First-principles data

crystal  symmetry  functional  net magnetization [μB/atom]
Mn2Pd8As  Immm  r2SCAN  0.0